{"formula": "ZnTm2BaO5", "sg": "Pnma, #62", "xc": "r²SCAN", "rms displacement along one axis at 298 K (Ba) [Å]": 0.081, "rms displacement along one axis at 298 K (Tm) [Å]": 0.061, "rms displacement along one axis at 298 K (Zn) [Å]": 0.070, "rms displacement along one axis at 298 K (O) [Å]": 0.080}
{"formula": "L12 ScRh3 (111)/TiO2 (101) [P4_2/mnm] interface", "xc": "r2SCAN+rVV10", "shortest distance across [Å]": 2.15, "interface dipole [eV]": -0.337}
{"formula": "Zn3Hf", "sg": "Pm-3m, #221", "case": "with the lattice vectors of NbZn3", "xc": "r²SCAN", "calculated band gap [eV]": 0.00}
{"formula": "MgFeRuP2", "sg": "I-4m2", "xc": "r²SCAN", "volume [Å³/atom]": 13.9}
{"formula": "AuYBa2O6", "sg": "Fm-3m, #225", "xc": "MACE-MPA-0 (machine-learned potential)", "remark": "without LO-TO splitting", "highest zone-center phonon [cm-1]": 671}
{"formula": "BaNpMoO6", "sg": "P312", "xc": "r²SCAN", "energy above hull [meV/atom]": 189, "cohesive energy [eV/atom]": 6.11, "density [g/cm³]": 6.22, "formation energy with spin-orbit coupling [eV/atom]": -2.885}
{"formula": "Sn3NiHf5", "sg": "P6_3/mcm, #193", "xc": "r²SCAN", "states at the Fermi level per eV per atom of its element (Hf 5d)": 1.10, "states at the Fermi level per eV per atom of its element (Ni 3d)": 0.63, "states at the Fermi level per eV per atom of its element (Sn 5s)": 0.014, "states at the Fermi level per eV per atom of its element (Sn 5p)": 0.15}
{"formula": "Ca8Sr4Ba", "sg": "C2/m, #12", "xc": "r²SCAN", "remark": "metallic, and in good metals electrons carry most of the heat", "bulk over shear modulus": 2.22, "longitudinal sound speed [km/s]": 3.30, "transverse sound speed [km/s]": 1.75, "mean sound speed [km/s]": 1.95, "Debye temperature [K]": 159, "minimum lattice thermal conductivity [W/(m K)]": 0.28}
{"formula": "Al2Ru2Sc", "sg": "P4/mbm, #127", "xc": "r²SCAN", "absorption of a small sphere in water (400 to 700 nm) [μm²/μm³]": 13, "absorption of a small sphere in water (700 to 1350 nm) [μm²/μm³]": 5.0}
{"formula": "GaCa3N3", "sg": "P6_3/m, #176", "xc": "HSE06", "electronic permittivity": 5.29, "refractive index": 2.30, "birefringence": 0.276, "reflectance below the gap": 0.155, "electronic polarisability [Å³ per formula unit]": 15.7}
{"formula": "In3CuLa2", "sg": "P3m1, #156", "xc": "r²SCAN", "shear modulus [GPa]": 36, "Young's modulus [GPa]": 90}
{"formula": "Al2Pt5Pd5", "sg": "C2/m, #12", "xc": "r²SCAN", "volume [Å³/atom]": 14.8}
{"formula": "Ag2BaSiTe3Se", "sg": "P1, #1", "case": "p-type conduction", "xc": "r2SCAN with spin–orbit coupling", "remark": "The undoped crystal's own electrons and holes change the coefficient by 10 μV/K or more up to 10¹⁹ per cm³ at 600 K and up to 10¹⁹ at 900 K, and the second set's often at heavier doping and lower temperature too. Those values hang on the gap, and on giving electrons and holes the same relaxation time. r2SCAN usually makes a gap too narrow. HSE06 gives these bands a gap of 0.55 eV", "highest power factor over relaxation time (300 K) [×10¹⁰ W/(m K² s)]": 2.5, "highest power factor over relaxation time (600 K) [×10¹⁰ W/(m K² s)]": 6.9, "highest power factor over relaxation time (900 K) [×10¹⁰ W/(m K² s)]": 12}
{"formula": "Ca6Ag16N", "sg": "Im-3m", "xc": "r²SCAN", "interband ε2 (0.5 eV)": 101, "interband ε2 (0.75 eV)": 47, "interband ε2 (1 eV)": 35, "interband ε2 (1.25 eV)": 27, "interband ε2 (1.5 eV)": 21, "interband ε2 (2 eV)": 8.4}
{"formula": "Ru6Ti5Sc", "sg": "Immm, #71", "xc": "r²SCAN", "mean Bader charge (Sc) [e]": 1.50, "mean Bader charge (Ti) [e]": 1.44, "mean Bader charge (Ru) [e]": -1.45}
{"formula": "Nb2Sc7B6O6", "sg": "P-3m1, #164", "xc": "r²SCAN", "bulk modulus [GPa]": 213}
{"formula": "Ga4Hg2GeSiP8", "sg": "Pm, #6", "xc": "r2SCAN, harmonic", "lowest optical phonon at Γ (negative if imaginary) by r2SCAN [cm⁻¹]": 45, "highest phonon at Γ without the LO shift by r2SCAN [cm⁻¹]": 478, "lowest phonon among the waves that double the cell (negative if imaginary) by r2SCAN [cm⁻¹]": 43, "most imaginary phonon (negative, or 0 if there is none) by r2SCAN [cm⁻¹]": 0, "top of the phonon spectrum by r2SCAN [cm⁻¹]": 491, "mean phonon frequency by r2SCAN [cm⁻¹]": 242}
{"formula": "Cu3Fe2Se6O18", "sg": "P2_1/c, #14", "xc": "r2SCAN+U", "energy above hull [meV/atom]": 6, "density [g/cm³]": 4.53}
{"formula": "Zn5MgBa6", "sg": "Cmmm, #65", "xc": "r²SCAN", "plasma frequency [eV]": 3.88, "rms Fermi velocity [×10⁵ m/s]": 5.29, "resistivity times mean free path [×10⁻¹⁶ Ω m²]": 17.9, "lowest plasma frequency [eV]": 3.69, "highest plasma frequency [eV]": 4.10, "resistivity times mean free path along best axis [×10⁻¹⁶ Ω m²]": 15.8}
{"formula": "Co2Ca5N6", "sg": "C2/c, #15", "xc": "r²SCAN", "elastic constant (C11) [GPa]": 172, "elastic constant (C12) [GPa]": 73.2, "elastic constant (C13) [GPa]": 44.5, "elastic constant (C22) [GPa]": 143, "elastic constant (C23) [GPa]": 69.3, "elastic constant (C33) [GPa]": 190}
{"formula": "Al4Ru5Ge", "sg": "P4/mmm, #123", "xc": "r²SCAN", "shear modulus [GPa]": 109, "Young's modulus [GPa]": 282, "Poisson ratio": 0.29, "density [g/cm³]": 8.57, "hydrostatic bulk modulus [GPa]": 223, "universal anisotropy index": 0.02}
{"formula": "NbFeCaSrO6", "sg": "F-43m, #216", "xc": "r2SCAN+U", "magnetic moment [μB/atom]": 0.00}
{"formula": "VCu3S3Se", "sg": "R3m, #160", "case": "+1.5% [11-20] uniaxial strain, lateral dimensions fixed", "xc": "vdW-DF3-opt2", "energy relative to the unstrained cell [meV/atom]": 0.519, "uniaxial stress, positive in tension [GPa]": 1.151}
{"formula": "EuGe3I8", "sg": "P3m1, #156", "xc": "r2SCAN+rVV10", "magnetisation [T]": 0.18}